DFT results

Within PBEsol on HSE06 bands, n-type carriers in 2H-SiC is found to have a density of states mass of all valleys at 300 K of 0.56 m_e, an effective density of states at 300 K of 1.0 ×10¹⁹ per cm³, a modelled Seebeck coefficient at 1e18 per cm3 at 300 K of -370 μV/K, a modelled highest power factor at 300 K of 79 μW/(cm K²), an electronic permittivity of 6.40 and a static permittivity of 9.9.
Mobile holes (h⁺) in Al₄CO₄ [Cmc2₁] was studied in PBEsol on HSE06 bands (remark: At their thermal speed the carriers would travel less than 0.5 nm between collisions, so transport in bands, which the calculation assumes, doesn't hold), where its density of states mass of all valleys at 300 K equals 22 m_e, its effective density of states at 300 K equals 250 ×10¹⁹ per cm³, its modelled Seebeck coefficient at 1e18 per cm3 at 300 K equals 800 μV/K, its modelled highest power factor at 300 K equals 3.1 μW/(cm K²), its electronic permittivity equals 3.00 and its static permittivity equals 5.9.
Within PBEsol on HSE06 bands, n-type carriers in ordered In₀.₂₅Al₀.₇₅N [Cm] is found to have a density of states mass of all valleys at 300 K of 0.26 m_e, an effective density of states at 300 K of 0.34 ×10¹⁹ per cm³, a modelled Seebeck coefficient at 1e18 per cm3 at 300 K of -290 μV/K, a modelled highest power factor at 300 K of 14 μW/(cm K²), an electronic permittivity of 4.60 and a static permittivity of 8.9.